First-principles data

La3FeInS7 (P6_3)
functional: DFT-r2SCAN
valence-band hole effective mass within the ab plane: 47 m_e
effective mass of holes in the c direction: 1.7 m_e

Rb3PbHg2F9 (P-3m1)
functional: DFT-r2SCAN
valence-band hole effective mass within the ab plane: 0.86 m_e
effective mass of holes in the c direction: 0.77 m_e

CaRe3(OH)3S4·3H2O (P-3)
functional: r2SCAN+rVV10
valence-band hole effective mass within the ab plane: 11 m_e
effective mass of holes in the c direction: 16 m_e

SrUVO6 (P312)
functional: r2SCAN+U
valence-band hole effective mass within the ab plane: 22 m_e
effective mass of holes in the c direction: 5.7 m_e

Cs2Th(SH)2S2 (P-1)
functional: r2SCAN+rVV10
mh* (∥ b): 0.66 m_e
effective mass of holes in the a direction: 0.85 m_e

Sr2Al3O6F (P-1)
functional: DFT-r2SCAN
mh* (18° from b): 19 m_e
hole effective mass at 19° from the normal to the ab plane: 28 m_e

C22H18Ag4N4O8 (P-1)
functional: r2SCAN+rVV10
hole effective mass along a direction 10° from [1−1−1]: 4.0 m_e
hole effective mass along a direction 18° from [01−1]: 13 m_e
hole effective mass along a direction 25° from [110]: 21 m_e

HgBeTe2 (P-4m2)
functional: r2SCAN+rVV10
valence-band hole effective mass within the ab plane: 0.37 m_e
effective mass of holes in the c direction: 0.45 m_e

Cs2NaTl3Br6 (C2/m)
functional: r2SCAN+rVV10
hole effective mass at 17° from the normal to the ab plane: 2.4 m_e
mh* (∥ b): 2.6 m_e
valence-band hole effective mass at an angle of 17° to a: 3.0 m_e

Tl3At2Br (Immm)
functional: r2SCAN+rVV10
mh* (∥ b): 0.29 m_e
effective mass of holes in the a direction: 0.50 m_e
effective mass of holes in the c direction: 0.51 m_e

Ge(NH3)2F4 (P2_1/c)
functional: r2SCAN+rVV10
hole effective mass along a direction 7° from [101]: 3.0 m_e
mh* (∥ b): 8.5 m_e
hole effective mass along a direction 21° from [10−1]: 22 m_e

CsGdMgTe3 (Cmcm)
functional: r2SCAN+rVV10
effective mass of holes in the a direction: 0.27 m_e
effective mass of holes in the c direction: 1.9 m_e
mh* (∥ b): 2.7 m_e